First-principles data

Cd3ZnS4 (C2/m) was studied in PET-OMAD-S (machine-learned potential), where its unit cell volume equals 299.2 Å³, its number of formula units Z equals 2 and its volume per atom equals 18.70 Å³. HfNi3 (R-3m) was studied in r2SCAN+rVV10, where its volume of the unit cell (hexagonal axes, 36 atoms) equals 448.0 Å³. Within EAM (force field), Mg2PdAu6 (C2/m) is found to have a cell volume V (18 atoms) of 314.5 Å³. CsCaTbBr6 (P-31c) was studied in r2SCAN+rVV10, where its volume of the conventional unit cell equals 724.3 Å³, its number of formula units Z equals 2 and its volume per atom equals 40.24 Å³. cubic TaAgO3 was studied in WC, where its unit-cell volume equals 62.35 Å³, its number of atoms in the cell equals 5 and its volume per atom equals 12.47 Å³. Within r²SCAN, YScAl (Pnma) is found to have a unit cell volume (Z = 4) of 288.6 Å³. ordered Sc0.5Al0.5N (C2) was studied in PET-OMat-S+D3(BJ) (machine-learned potential), where its unit cell volume equals 235.6 Å³ and its number of atoms in the cell equals 24. Mg2PtZn (P63/mmc) was studied in HISS, where its unit-cell volume equals 142.5 Å³ and its number of formula units Z equals 2. Within LAK, cubic antiperovskite Ca3NBi is found to have a conventional cell volume (5 atoms) of 119.9 Å³ and a volume per atom of 23.97 Å³. GaAlSb2 (P21/m) was studied in r²SCAN, where its volume of the conventional unit cell equals 236.7 Å³ and its number of formula units Z equals 2. Within rMS-RPBEl, bromellite (BeO) is found to have a conventional cell volume of 28.35 Å³ and a number of formula units Z of 2. pyrite IrO2 was studied in GGA-PBEsol, where its volume of the conventional unit cell (Z = 4) equals 116.0 Å³. NdB4 (P4/mbm) was studied in GGA-PBE, where its unit-cell volume (20 atoms) equals 215.8 Å³. BePbN2 (I-42d) was studied in MS0, where its unit cell volume equals 189.3 Å³ and its number of atoms in the cell equals 16. Within r²SCAN, CdGaAsPo (P3m1) is found to have a unit-cell volume of 119.0 Å³ and a number of formula units Z of 1. Ga6Bi (R-3m) was studied in r²SCAN, where its cell volume (hexagonal axes, Z = 6) equals 1075 Å³.